First-principles data

r2SCAN+rVV10 shifted to the HSE06 gap run on C5H8IN3 (P21/c) finished: refractive index at 589 nm (at 54° from c) = 1.88, refractive index at 589 nm (at 14° from a) = 1.96, refractive index at 589 nm (along b) = 2.14
r2SCAN+rVV10 run on film of La₂Pd₂O₅(110) on SrGa₄O₇(100) finished: work of separation = 2.53 J/m², shortest distance across = 1.84 Å, interface dipole = -2.40 eV
DFT-r2SCAN run on cubic double perovskite BaBiO₃ finished: bulk modulus = 121 GPa [measured: BaBiO3 (C2/m): bulk modulus 157 GPa (high-pressure X-ray diffraction)]
DFT-PBEsol run on Pb4O2SBr2 (C2/m) finished: mean electron effective mass = 0.25 electron masses
DFT-PBEsol run on orthorhombic CsMg₂Zn₂As₃ (Pmmm, no. 47) (remark: without LO-TO splitting) finished: highest zone-center phonon frequency = 300 cm⁻¹
DFT-r2SCAN run on hexagonal Ca₅Mg₁₉Si₁₂ (P6̄2m, no. 189) finished: mean Bader basin volume (Ca) = 15.8 Å³, mean Bader basin volume (Mg) = 7.0 Å³, mean Bader basin volume (Si) = 46.3 Å³
r2SCAN+rVV10 run on CoSCl (Pmmn) finished: electron mass within layers = 0.38 m_e, electron density of states mass = 1.4 m_e, effective density of conduction states at 300 K = 4.3e+19 per cm³, distance to the next conduction band = 0.05 eV, hole mass = 0.28 m_e, hole mass within layers = 0.19 m_e
DFT-r2SCAN run on tetragonal TiTaMoRu (P4mm, no. 99) finished: field gradient's asymmetry (Mo) = 0.00, quadrupole coupling size (Mo) = 3.06 MHz, highest NQR line (Mo) = 0.918 MHz, field gradient Vzz (Ru) = -5.60 ×10²¹ V/m², field gradient's asymmetry (Ru) = 0.00, quadrupole coupling size (Ru) = 62.3 MHz